First-principles data

When Li3LaAs2 (P-3m1) is calculated with r2SCAN (remark: no self-trapped carrier was found), the self-trapped hole (STH) binding energy is 0.00 eV.